According to r2SCAN+rVV10, Li₂TlZn₄GaS₈ (space group P-42m) has a unit cell volume (16 atoms) of 324.5 Å³.
According to r2SCAN+D3(BJ), AgHS (space group Aem2) (remark: doubtful: it relaxed to a cell whose proportions differ from the given one's by over 8%) has a unit cell volume (12 atoms) of 217.4 Å³.
According to r²SCAN, FeAlSi (space group P4mm) has a unit cell volume (Z = 1) of 40.83 Å³.
According to r2SCAN+rVV10, Rb₂PbUSe₄ (space group P2/m) has a unit-cell volume of 257.5 Å³ and a number of formula units Z of 1.
According to r²SCAN, La₂MgGaN (space group P4/mmm) has a volume of the conventional unit cell of 113.8 Å³ and a number of atoms in the cell of 5.
At the GFN1-xTB (tight binding) level, Ag8Cu (space group C2/m) shows a volume of the conventional unit cell of 330.8 Å³ and a number of formula units Z of 2.
At the GGA-PBE level, α-quartz germania (space group P3₂21) shows a volume of the unit cell (Z = 3) of 129.3 Å³.
According to GGA-PBE, LaPuSn (space group I4/mmm) has a unit-cell volume (Z = 4) of 379.6 Å³ and a volume per atom of 31.63 Å³.